1. tetragonal Ba₃Li₂Zn (P4/mmm): HISS+SOC volume of the unit cell (Z = 1) 247.3 Å³
2. trigonal KTlNiCl₆ (P3̄1c): r2SCAN+U+rVV10 unit cell volume (Z = 2) 490.7 Å³, volume per atom 27.26 Å³